Calculated properties

| crystal | symmetry | system | functional | result |
|---|---|---|---|---|
| YScMg | Cmcm, #63 | - | r2SCAN | calculated E_g 0.00 eV |
| VPd₆Cu | P4/mmm, #123 | neutral missing copper atom (Va_Cu), copper-rich environment | r2SCAN | formation energy E_f 1.37 eV |
| Mg₂InHf₃Ir₆ | Immm, #71 | - | optPBE-vdW | electronic density of states near the Fermi level (within about 0.4 eV) 0.289 states/eV per atom; energy of mixing ΔE_mix (reference states: MgHfIr₂ and InHfIr₂, both in space group Fm-3m) 14.72 meV per atom |
| YPd₅Au₂ | Pbam, #55 | - | r2SCAN | volume-normalized absorption cross section of a small nanosphere in water (400–700 nm) 17 μm²/μm³; volume-normalized absorption cross section of a small nanosphere in water (700–1350 nm) 4.5 μm²/μm³ |